Calculated properties

We ran G0W0@r2SCAN on Tl₂Hf(BO₃)₂ in R3̄m and found that its calculated band gap by G0W0 is 5.56 eV. We ran G0W0@r2SCAN on BaZr(BO₃)₂ in R3̄c and found that its calculated band gap by G0W0 is 7.15 eV. When SnO in Cmce is calculated with G0W0@r2SCAN, the calculated band gap by G0W0 is 2.34 eV. Experimentally, SnO (P4/nmm) has a band gap of 0.7 eV. When ordered Mg₀.₈Hg₀.₂S in Cmc2₁ is calculated with G0W0@r2SCAN, the calculated band gap by G0W0 is 4.00 eV. When SbTeS₂ in P1 (atoms: as cut) is calculated with G0W0@r2SCAN, the calculated band gap by G0W0 is 1.22 eV.